When Si_As (next to 1 As) in InAlAs2 (space group Amm2, No. 38) (1 out of 18) is calculated with DFT-HSE06, the substitution energy E_sub is 0.35 eV.

We ran DFT-PBEsol on Ca substituting for Mg (next to 4 Ir, 4 Li and 6 Mg) in Li2MgIr (space group P-43m) (1 in 8) and found that its substitution energy E_sub is 0.41 eV.